DFT results

cubic NiPdCuSn [F-43m] was studied in r2SCAN meta-GGA, where its reflectance dip wavelength equals 420 nm and its dip reflectivity R_dip equals 33 %. Within r2SCAN meta-GGA, Ag5Zn2Al4 [C2/m] is found to have a reflectance dip wavelength of 720 nm and a dip reflectivity R_dip of 66 %. orthorhombic ordered SrPtGa0.5Al0.5 [Ibam] was studied in r2SCAN meta-GGA, where its reflectance dip wavelength equals 410 nm and its dip reflectivity R_dip equals 38 %. tetragonal Ir2TiAl [I4/mmm] was studied in r2SCAN meta-GGA, where its reflectance dip wavelength equals 650 nm and its dip reflectivity R_dip equals 46 %. TiPt7Ge2 [I4/mmm] was studied in r2SCAN meta-GGA, where its reflectance dip wavelength equals 450 nm and its dip reflectivity R_dip equals 56 %. Within r²SCAN+rVV10, orthorhombic ordered SnTe0.5Se1.5 [Pmn21] is found to have a reflectance dip wavelength of 480 nm and a dip reflectivity R_dip of 31 %. Within r2SCAN meta-GGA, Ni2IrZn4 [I4/mmm] is found to have a reflectance dip wavelength of 720 nm and a dip reflectivity R_dip of 54 %. tetragonal ZrPt6Zn [P4/mmm] was studied in r2SCAN meta-GGA, where its reflectance dip wavelength equals 700 nm and its dip reflectivity R_dip equals 55 %. Within r2SCAN meta-GGA, tetragonal Zr12Zn3Al [P4/mmm] is found to have a reflectance dip wavelength of 400 nm and a dip reflectivity R_dip of 50 %. rhombohedral Mg4Pd2AgAu [R-3m] was studied in r2SCAN meta-GGA, where its reflectance dip wavelength equals 530 nm and its dip reflectivity R_dip equals 61 %. Within r2SCAN meta-GGA, tetragonal Sc3TiPt4 [I4/mmm] is found to have a reflectance dip wavelength of 460 nm and a dip reflectivity R_dip of 20 %. tetragonal Mg2ZnIn [P4/mmm] was studied in r2SCAN meta-GGA, where its reflectance dip wavelength equals 630 nm and its dip reflectivity R_dip equals 73 %. orthorhombic Y2Rh2Sb [Immm] was studied in r2SCAN meta-GGA, where its reflectance dip wavelength equals 660 nm and its dip reflectivity R_dip equals 42 %. Within r2SCAN meta-GGA, trigonal Ti2Rh3Al [P-3m1] is found to have a reflectance dip wavelength of 490 nm and a dip reflectivity R_dip of 44 %. Within r2SCAN meta-GGA, monoclinic Sr2RhAu [P21/m] is found to have a reflectance dip wavelength of 480 nm and a dip reflectivity R_dip of 47 %. Within r2SCAN meta-GGA, hexagonal Mg4IrPdSi2 [P-6m2] is found to have a reflectance dip wavelength of 720 nm and a dip reflectivity R_dip of 45 %. Within r²SCAN+rVV10, tetragonal InSn2Bi [P4/mmm] is found to have a reflectance dip wavelength of 580 nm and a dip reflectivity R_dip of 78 %. trigonal Pa2PI2 [P-3m1] was studied in r²SCAN+rVV10, where its reflectance dip wavelength equals 560 nm and its dip reflectivity R_dip equals 22 %. Within r2SCAN meta-GGA, Ag2AuIn [I4/mmm] is found to have a reflectance dip wavelength of 670 nm and a dip reflectivity R_dip of 79 %. Within r2SCAN meta-GGA, tetragonal Mn2CoAl [P4mm] is found to have a reflectance dip wavelength of 420 nm and a dip reflectivity R_dip of 47 %. YZrNi4Ga2 [P-6m2] was studied in r2SCAN meta-GGA, where its reflectance dip wavelength equals 410 nm and its dip reflectivity R_dip equals 42 %. monoclinic La2Mg3Zn2 [C2/m] was studied in r2SCAN meta-GGA, where its reflectance dip wavelength equals 740 nm and its dip reflectivity R_dip equals 62 %. Within r2SCAN meta-GGA, orthorhombic NbNi2Pd3 [Cmmm] is found to have a reflectance dip wavelength of 600 nm and a dip reflectivity R_dip of 60 %. Within r2SCAN meta-GGA, orthorhombic Sc2PdSe [Cmcm] is found to have a reflectance dip wavelength of 550 nm and a dip reflectivity R_dip of 33 %. Within r2SCAN meta-GGA, tetragonal W2CoRh [P4/mmm] is found to have a reflectance dip wavelength of 420 nm and a dip reflectivity R_dip of 56 %. Within r2SCAN meta-GGA, cubic Ag2Pt2O7 [Fd-3m] is found to have a reflectance dip wavelength of 480 nm and a dip reflectivity R_dip of 17 %. Within r2SCAN meta-GGA, monoclinic Ba2Zn3In2 [C2/m] is found to have a reflectance dip wavelength of 610 nm and a dip reflectivity R_dip of 43 %. Within r2SCAN meta-GGA, rhombohedral Ti2FeCo3 [R-3m] is found to have a reflectance dip wavelength of 520 nm and a dip reflectivity R_dip of 54 %. monoclinic Y4NiRh [C2/c] was studied in r2SCAN meta-GGA, where its reflectance dip wavelength equals 470 nm and its dip reflectivity R_dip equals 45 %. trigonal HfTi2Se6 [P-31m] was studied in r²SCAN+rVV10, where its reflectance dip wavelength equals 490 nm and its dip reflectivity R_dip equals 27 %. SrAuCd [Pnma] was studied in r2SCAN meta-GGA, where its reflectance dip wavelength equals 490 nm and its dip reflectivity R_dip equals 54 %. Within r2SCAN meta-GGA, La2C2F [C2/c] is found to have a reflectance dip wavelength of 660 nm and a dip reflectivity R_dip of 40 %.